Computed values

MACE-MPA-0 (machine-learned potential) gives MnCu2 in P-3m1 a cell volume V of 37.56 Å³, a number of atoms in the cell of 3 and a volume per atom of 12.52 Å³. r²SCAN predicts that rhombohedral Hf2ZrN2 in R3m has a volume of the unit cell (hexagonal axes) of 212.5 Å³, a number of formula units Z of 3 and a volume per atom of 14.17 Å³.